Li2PbGeS4 (I-42m), on the r2SCAN structure by B3LYP → theoretical smallest direct band-gap energy E_g,dir 3.49 eV
CaRb3As2O6 (P-3m1) by HSE06 hybrid DFT → theoretical band gap in one spin channel 5.08 eV
Ga2Si2O7 (P21/c), vacancy on the Ga sublattice (V(Ga)) by r2SCAN with HSE06 band edges → number of unpaired electrons per defect of charge +2 1, number of unpaired electrons per defect of charge +1 0.00, number of unpaired electrons per defect of charge -2 1, number of unpaired electrons per defect of charge -3 0.00
As16S17 (P1) by HSE06+D3 → theoretical smallest direct band-gap energy E_g,dir 2.41 eV, ρ 3.65 g cm⁻³, ΔE vs. competing phases 34 meV atom⁻¹
PtSrGe3 (I4mm) by MS2 → near-Fermi-level density of states (DOS, window half-width ≈ 0.2 eV) 0.327 states/eV per atom
CdLi2Cl4 (Imma), (110) facet by band alignment in G0W0 (on r2SCAN's bands) → IP (G0W0, most stable surface) 9.45 eV, surface G0W0 electron affinity 2.90 eV
FeP3O9 (Cc) by r2SCAN+U and HSE06 → maximum e_33 over all directions 0.05 C/m2, effective d_33 along the optimum direction 0.5 pC/N, maximum shear piezoelectric coefficient d 0.7 pC/N, unsigned hydrostatic piezo coefficient d_h 0.4 pC/N, maximum longitudinal g coefficient 8.0 mV m/N, maximum thickness-mode electromechanical coupling coefficient k_t² 0.0 %
SrInN (P4/nmm) by HSE06 hybrid DFT → lowest zone-center optical phonon frequency (negative if imaginary) 83.64 cm⁻¹
Sr2MnZnO2S2 (P3m1) by HSE06 hybrid DFT → magnetic moment 0.62 μB per atom
PaDy3Cs3S8 (R-3m) by r2SCAN+rVV10 shifted to the HSE06 gap (remark: 4f levels left out) → theoretical excess of the optical onset over the energy gap 0.36 eV, absorption threshold for vertical transitions at α = 10 μm⁻¹ 4.58 eV, 589 nm absorption coefficient due to k-conserving transitions 1.2 per μm, ideal solar cell efficiency for a 0.5 μm thick absorber with direct absorption only 14.2 %
cubic Gd2Ge2O7 by r2SCAN meta-GGA → avg. Bader charge (Gd) 2.16 e, avg. Bader charge (Ge) 2.53 e, avg. Bader charge (O) -1.34 e
chalcopyrite ZnSiSb2, (100) facet by r2SCAN+rVV10 → surface formation energy 0.76 J/m^2
WNi4 on Ge(111) by r2SCAN with HSE06 band edges (remark: this method failed its lab check) → Φ_Bn 0.63 eV, Φ_Bp 0.02 eV
Pb3Li8 (R-3m), hole carriers by HSE06 with spin–orbit coupling → S at carrier concentration 1e+18 cm⁻³ and T = 300 K 1 μV/K, S at carrier concentration 1e+19 cm⁻³ and T = 300 K 1 μV/K, S at carrier concentration 1e+20 cm⁻³ and T = 300 K 1 μV/K
Cs3B3Se10 (P-1) by HSE06 hybrid DFT → theoretical smallest direct band-gap energy E_g,dir 2.88 eV, theoretical SOC-corrected band gap 2.73 eV
AlTa8 (I4/mmm), -0.5% isotropic strain within the (001) plane by r2SCAN+SOC → near-Fermi-level density of states (DOS, window half-width ≈ 0.2 eV) 0.967 states/eV per atom, energy relative to the unstrained structure 0.475 meV atom⁻¹, mean in-plane stress (negative in compression) -1.056 GPa
SiO2 (Ibam), electrons by r2SCAN with spin–orbit coupling → S at carrier concentration 1e+18 cm⁻³ and T = 600 K -496 μV/K, S at carrier concentration 1e+19 cm⁻³ and T = 600 K -301 μV/K, S at carrier concentration 1e+20 cm⁻³ and T = 600 K -126 μV/K
ZnCdSrO3 (P21/m) by r2SCAN meta-GGA → energy above the hull (EAH) 42 meV atom⁻¹, cohesive energy E_c 4.07 eV per atom, ρ 6.45 g cm⁻³
CoSn2 (I4/mcm) by r2SCAN meta-GGA → ε′(633 nm) 5.1, Im(ε) at 633 nm 23
Sc4MgRhIr2 (R-3m) by r2SCAN meta-GGA → 3d-projected electron count per Sc site in the occupied bands 1.9, band center ε_3d − E_F of occupied Sc states -2.40 eV, 4d-projected electron count per Rh site in the occupied bands 8.4, band center ε_4d − E_F of occupied Rh states -2.81 eV, 5d-projected electron count per Ir site in the occupied bands 8.1, band center ε_5d − E_F of occupied Ir states -2.92 eV
CrWB8 (P2/m), 1 + 1 superlattice by r2SCAN meta-GGA → Cr–neighbour distance averaged over the 12 closest atoms 2.192 Å, W–neighbour distance averaged over the 12 closest atoms 2.264 Å
TaRb2Br6 (Fm-3m) by r2SCAN+rVV10 → energy above the hull (EAH) 0.0 meV atom⁻¹, cohesive energy E_c 3.61 eV per atom, ρ 4.80 g cm⁻³
Mn3MoHf2 (R-3m) by MACE-MPA-0 (machine-learned potential) → volume 15.1 Å³/atom
orthorhombic Y4C5(010)/tetragonal HfH2(101) by r2SCAN+rVV10 → ideal work of separation 2.33 J/m^2, shortest nearest-neighbour distance across the interface 2.11 Å, work function of the film minus that of the substrate -1.26 eV
Ag5AuGa2 (Immm) by r2SCAN meta-GGA → formation enthalpy -0.01 eV per atom
NdFeSi (P4/nmm) by r2SCAN meta-GGA → ε′(633 nm) 0.50, Im(ε) at 633 nm 14
Se0.938Fe0.062O2 (P42/mbc), randomly substituted solid solution by HSE06 hybrid DFT (remark: The cell didn't keep the structure that is given, since its atoms moved up to 1.2 Å from their sites and it was strained by 5%, so its values are those of a distorted form) → theoretical electronic band gap 1.83 eV
SbAs3O6 (P213) by HSE06 hybrid DFT → theoretical smallest direct band-gap energy E_g,dir 4.76 eV, theoretical SOC-corrected band gap 4.69 eV, ρ 3.19 g cm⁻³, ΔE vs. competing phases 71 meV atom⁻¹
Ir(111) on SrHfO3(001) (orthorhombic perovskite structure) by r2SCAN+rVV10 (remark: this method failed a lab check: a work of adhesion's change between two substrates) → ideal work of separation 1.43 J/m^2, adhesion energy W_ad (capped at twice the metal's surface energy) 1.43 J/m^2, contact angle 121 degrees
cubic NiS2 by r2SCAN+rVV10 → maximum local moment m_max 1.28 Bohr magnetons, J_s 0.00 T, energy of the lowest non-ferromagnetic order relative to the ferromagnetic state -92 meV per magnetic atom; vs measured: ordered moment 1.17 μB (for Ni)
Pu2AsO2 (P-3m1) by r2SCAN meta-GGA → formation enthalpy -2.72 eV per atom
Ni4ZnCu3O12 (Im-3) by r2SCAN+U → Cu–O nearest-neighbor distance 1.85 Å, Ni–O nearest-neighbor distance 1.90 Å, Zn–O nearest-neighbor distance 2.50 Å